DFT results

* SiI2Br (C2/m): r2SCAN+rVV10 energy above hull 8 meV/atom, cohesive energy 2.83 eV/atom, density 3.87 g/cm³, formation energy with spin-orbit coupling -0.521 eV/atom
* Tl₂BaCr₂O₈ (No. 166): r²SCAN electron density of states mass 16 m_e, effective density of conduction states at 300 K 1.6e+21 per cm³, distance to the next conduction band 0.00 eV, hole mass 1.6 m_e, hole density of states mass 3.2 m_e, effective density of valence states at 300 K 1.4e+20 per cm³
* AuIn5Te8 (C2): r2SCAN+rVV10 elastic constant (C46) -0.2 GPa
* La₂MgO₄ (No. 139): r²SCAN percent change of axes for 1 percent of volume (a) 0.38, percent change of axes for 1 percent of volume (c) 0.24
* Mn₂NiBe (1 1 1) (No. 129): r²SCAN surface energy 2.1 J/m²
* BiRhRuO6 (P42nm): r²SCAN nearest neighbours (Ru–O) 1.96 Å, nearest neighbours (Rh–O) 2.01 Å, nearest neighbours (Bi–O) 2.15 Å
* SrCo₂F₆ (No. 162): r2SCAN+U magnetic moment 0.7 μB per atom
* CaNi2Ga2 (P4/nmm): r²SCAN absorption of a small sphere in water (400 to 700 nm) 25 μm²/μm³, absorption of a small sphere in water (700 to 1350 nm) 4.8 μm²/μm³